Calculated properties

r2SCAN meta-GGA run on Zn6InGa2 [P4/mmm] (remark: metallic, and in good metals electrons carry most of the heat) finished: bulk over shear modulus = 4.53, longitudinal sound speed = 3.54 km/s, transverse sound speed = 1.46 km/s, mean sound speed = 1.66 km/s, Debye temperature = 192 K, minimum lattice thermal conductivity = 0.55 W/(m K)
r2SCAN+rVV10 run on ZnRuF7 [P212121] finished: largest atomic moment = 1.54 μB, magnetisation = 0.00 T, lead of parallel spins over the best other order = -3 meV per magnetic atom
r2SCAN+rVV10 run on R-3m Sb(01-15) on Fm-3m CaO(100) finished: shortest distance across = 3.22 Å, interface dipole = 0.540 eV
r2SCAN meta-GGA run on Cr2ZrVO6 [R3] (remark: the magnetic order is undecided) finished: net magnetic moment = 0.00 μB/atom
r2SCAN meta-GGA run on O3-NaScO2 finished: lattice thermal conductivity along a at 300 K by the Boltzmann equation in r2SCAN = 15.40 W/(m K), lattice thermal conductivity along b at 300 K by the Boltzmann equation in r2SCAN = 15.40 W/(m K), lattice thermal conductivity along c at 300 K by the Boltzmann equation in r2SCAN = 6.93 W/(m K), free path beyond which half of the heat is carried at 300 K by the Boltzmann equation in r2SCAN = 15.7 nm, mean lattice thermal conductivity with one isotope of each element at 300 K by the Boltzmann equation in r2SCAN = 12.58 W/(m K), share of the heat-carrying phonons' scattering that is by four-phonon collisions at 300 K by the Boltzmann equation in r2SCAN = 8.7 %
r2SCAN+rVV10 shifted to the HSE06 gap run on CsRb3Ag2Bi2 [Pm] finished: calculated onset above band gap = 0.50 eV, onset of direct absorption at 10 per μm = 2.17 eV, direct absorption at 589 nm = 7.3 per μm, efficiency of an ideal solar cell 0.5 μm thick by direct absorption = 18.7 %
r2SCAN+U run on CaV3O8 [C2/m] finished: energy above hull = 16 meV/atom, density = 3.34 g/cm³
r2SCANh run on Li5Sc4TaIr4ZnSn5 [I-4] finished: formation energy = -0.77 eV/atom
r2SCAN+rVV10 with HSE06 band edges run on monoclinic Ga2Se3(010)/tetragonal CdZnTe2(100) [zincblende (110)] heterojunction finished: valence offset (film less substrate) = -0.20 eV, conduction offset (film less substrate) = 0.33 eV
r2SCAN meta-GGA run on melt-quenched amorphous indium-gallium-zinc-oxygen (14.3 at.% In, 14.3 at.% Ga, 14.3 at.% Zn and 57.1 at.% O), vacancy on the O site, mean value for the sites sampled (remark: the same calculation in HSE06 failed its lab check; a learned potential made the glass) finished: transition level above valence band (+2/0) = 1.91 eV
r2SCAN+U run on Ti3O5F [P-1] finished: electrons per atom (filled shells, Ti 3d) = 1.9, band centre from the valence band top (filled shells, Ti 3d) = -4.96 eV, electrons per atom (filled shells, O 2p) = 4.9, band centre from the valence band top (filled shells, O 2p) = -4.70 eV, electrons per atom (filled shells, F 2p) = 5.6, band centre from the valence band top (filled shells, F 2p) = -7.26 eV
r2SCAN meta-GGA run on cubic barium tin oxide [Pm-3m], (210) slab, terminated by a half layer of BaO, with SnO2 beneath finished: outer atoms move out from slab middle (O) = -0.08 Å, outer atoms move out from slab middle (Ba) = -0.18 Å
r2SCAN meta-GGA run on CaMgRh2O5 [P2/m] finished: net magnetic moment = 0.00 μB/atom
r2SCAN+U run on Cr2SnTeO8 [Cmmm], (010) slab, terminated by 2 O, with Cr2SnTeO4 beneath finished: outer atoms move out from slab middle (O) = 0.03 Å
r2SCAN+rVV10 run on Tm2GeI2 [R-3m] finished: bulk modulus = 29 GPa
r2SCAN meta-GGA run on terbium orthophosphate (TbPO4) [I41/amd] finished: nearest neighbours (P–O) = 1.54 Å, nearest neighbours (Tb–O) = 2.32 Å